According to r2SCAN+rVV10, Al2 Co1 Mg1 [P21/c] has a cell volume (16 atoms) of 237.0 Å³.
According to r2SCAN+rVV10, O4 Ta1 Ti1 [P2/m] has a conventional cell volume of 74.82 Å³ and a number of formula units Z of 1.
According to LDA, Ge3 Ni2 Pt1 [P4/mmm] has a unit cell volume of 80.17 Å³ and a number of atoms in the cell of 6.
According to PET-OMAD-S (machine-learned potential), delta-WN [P-6m2] has a volume of the conventional unit cell (Z = 1) of 20.21 Å³.
At the r²SCAN level, P4 W1 [C2/c] shows a unit-cell volume (20 atoms) of 325.6 Å³ and a volume per atom of 16.28 Å³.
At the rVV10 level, galena (PbS) [Fm-3m] shows a cell volume V of 219.7 Å³ and a number of formula units Z of 4.
At the HSE06+D3 level, Br1 Sc1 Se1 [P21/m] shows a volume of the conventional unit cell of 152.0 Å³ and a number of atoms in the cell of 6.
According to r²SCAN, Al11 Os2 W2 [P-1] has a cell volume (15 atoms) of 226.8 Å³ and a volume per atom of 15.12 Å³.
At the PBEsol level, C4 Ta3 Ti2 V1 [C2] (remark: doubtful: it relaxed to a cell whose proportions differ from the given one's by over 8%) shows a cell volume (Z = 2) of 242.2 Å³ and a volume per atom of 12.11 Å³.
At the HSE06+D3 level, skippenite (Bi2TeSe2) [R-3m] shows a volume of the unit cell (hexagonal axes, Z = 3) of 433.9 Å³.
According to r²SCAN, NbPt9Al2 [P4/mmm] has a unit cell volume (12 atoms) of 180.7 Å³.
At the rVV10 level, C9 Si7 [Pmm2] shows a volume of the conventional unit cell of 223.0 Å³ and a number of formula units Z of 1.
According to PBEsol+D3(BJ), As1 Ga3 P1 Sb1 [P3m1] has a unit cell volume of 139.7 Å³ and a number of formula units Z of 1.
At the PBEsol level, Ga1 Ru2 Si1 Y1 [I4mm] shows a unit-cell volume of 168.8 Å³ and a number of formula units Z of 2.
According to r²SCAN, V2WN3 [P3] has a cell volume V (12 atoms) of 117.7 Å³.
At the r2SCAN+rVV10 level, YZrRh2 [Pm-3m] shows a volume of the unit cell of 298.4 Å³ and a number of atoms in the cell of 16.
According to MACE-MPA-0 (machine-learned potential), hexagonal La2O3 [P-3m1] has a unit cell volume of 82.57 Å³, a number of atoms in the cell of 5 and a volume per atom of 16.51 Å³.
According to rVV10, S3 Se2 Sn3 Te1 [Cm] has a unit cell volume of 475.1 Å³, a number of atoms in the cell of 18 and a volume per atom of 26.40 Å³.
At the r²SCAN level, LaGdAgSbTe2 [Cmcm] shows a conventional cell volume of 722.2 Å³, a number of formula units Z of 4 and a volume per atom of 30.09 Å³.
According to r²SCAN, Mg1 Mo1 N2 [R3m] has a unit-cell volume (hexagonal axes, 12 atoms) of 116.9 Å³ and a volume per atom of 9.740 Å³.
At the PET-OMat-S (machine-learned potential) level, Co3 Li4 Mn1 O8 [R-3m] shows a unit cell volume (hexagonal axes, 48 atoms) of 403.4 Å³.
According to r²SCAN, Ag1 Co4 Nb2 W1 [Pmmm] has a unit-cell volume (8 atoms) of 107.1 Å³ and a volume per atom of 13.39 Å³.
According to r²SCAN, β-CdUO4 has a unit-cell volume (Z = 2) of 171.0 Å³.
At the PBEsol level, Na2Cu4S3 [C2/m] shows a cell volume (Z = 4) of 577.2 Å³.
At the SCAN level, CsCl-type RuSi [Pm-3m] shows a volume of the conventional unit cell of 24.35 Å³ and a number of atoms in the cell of 2.
At the r2SCAN+rVV10 level, As1 Se2 [P21/c] shows a unit-cell volume of 617.3 Å³ and a number of formula units Z of 8.
At the TPSS level, fluorite-type PtAl2 [Fm-3m] shows a unit cell volume (Z = 4) of 207.8 Å³.
According to r²SCAN, Ce1 Co1 P1 [P63/mmc] has a unit cell volume of 104.6 Å³ and a number of formula units Z of 2.
According to SevenNet-0 (machine-learned potential), Co3 Fe2 Pt4 [C2/m] has a unit cell volume of 241.6 Å³ and a number of atoms in the cell of 18.
According to HSE06, Ca3 Pd8 Pt1 [R-3m] has a volume of the conventional unit cell (hexagonal axes, 36 atoms) of 663.6 Å³ and a volume per atom of 18.43 Å³.
At the HSE06 level, In1 Si1 [Amm2] (remark: doubtful: it relaxed to a cell whose proportions differ from the given one's by over 8%) shows a conventional cell volume of 343.3 Å³ and a number of formula units Z of 8.
According to r2SCAN+rVV10, Ca1 Ce1 Se4 Tl2 [P2/m] has a unit cell volume of 234.4 Å³ and a number of atoms in the cell of 8.